Simulation summary

| formula | symmetry | method | ρ [g/cm³] | formation energy with respect to competing phases [meV per atom] | total DOS at the Fermi energy [per eV per atom] |
|---|---|---|---|---|---|
| TiCu4Te2 | R-3m | rev-vdW-DF2 | 7.16 | 262 | 0.45 |